With r2SCAN, we obtain for IrNi₂ (space group Cmcm) a formation energy relative to the convex hull of 47 meV/atom, a cohesive energy of 5.44 eV per atom, a DOS at E_F of 1.28 per eV per atom, an unenhanced Sommerfeld coefficient γ of 9.09 mJ/(mol K²), a mass density of 14.39 g/cm^3 and an energy of formation including the spin-orbit interaction of 0.021 eV per atom.